Simulation summary

With DFT (r2SCAN), we obtain for Sc3Co2Si4 (C2/m, no. 12) a shear modulus of 84.6 GPa, an E-modulus of 209 GPa, a Poisson's ratio (μ) of 0.24, a D_calc of 4.41 g/cm³, a B of 132 GPa and an A^U of 0.49.
With hybrid DFT (HSE06), we obtain for NiP2Se6 (C2, no. 5) a calculated Eg^dir of 0.91 eV and a calculated band gap with SOC of 0.61 eV.